Computed values

Calculations on Fe8Al2Si (R-3m, no. 166) with r2SCAN meta-GGA yield a magnetic moment per formula unit of 18.65 μB.
With r2SCAN meta-GGA, we obtain for Sr2IrBe (R3m, no. 160) a magnetic moment per formula unit of 0.00 μB.
With r2SCAN meta-GGA, we obtain for Zr2CoIr (Amm2, no. 38) a magnetic moment per formula unit of 0.00 μB.
With r2SCAN meta-GGA, we obtain for ScMg2 (Fd-3m) (remark: the magnetic order is undecided) a magnetic moment per formula unit of 0.50 μB.
Calculations on CuV2Te4 (Fd-3m, no. 227) with r2SCAN+rVV10 yield a magnetic moment per formula unit of 3.65 μB.
With r2SCAN+rVV10, we obtain for Cs3Sb (Pm-3m, no. 221) a magnetic moment per formula unit of 0.00 μB.
Calculations on Nb3N2 (C2/m, no. 12) with r2SCAN meta-GGA yield a magnetic moment per formula unit of 0.00 μB.
Calculations on TcH (R-3m, no. 166) with r2SCAN meta-GGA yield a magnetic moment per formula unit of 0.00 μB.
Calculations on CsBiSe2 (R-3m, no. 166) with r2SCAN meta-GGA yield a magnetic moment per formula unit of 0.00 μB.
With r2SCAN+rVV10, we obtain for V2MoO8 (Pmmn) a magnetic moment per formula unit of 0.00 μB.
Calculations on Mg4NiO4(OH)2 (P-3, no. 147) with r2SCAN+U+rVV10 (remark: the magnetic order is undecided) yield a magnetic moment per formula unit of 2.00 μB.
With r2SCAN meta-GGA, we obtain for Sc3Ag3VS8 (R-3m, no. 166) (remark: another spin order may be lower) a magnetic moment per formula unit of 1.08 μB.